Computed values

DFT (PBEsol) gives Zn_Ni (next to 1 Cr and 11 Ni) in Ni8Cr (I4/mmm) (1 in 24) a substitutional energy of -0.36 eV.
r2SCAN+rVV10 predicts that TaRb2Br5Cl (I4mm) has a splitting between the top valence band and the next same-spin band of 2.09 eV.
r2SCAN+U predicts that a (10-11)-oriented 9R-barium manganite surface (R-3m) (terminated by half a layer of BaO over Ba, from the bulk band edges) has a surface electron affinity χ of 2.06 eV.
HSE06 hybrid DFT predicts that Pt5Ni4 (P1) has a calculated band gap of 0.00 eV.